Calculated properties

With PBE0, we obtain for CaGeO3 perovskite in Pnma a calculated bandgap of 4.65 eV.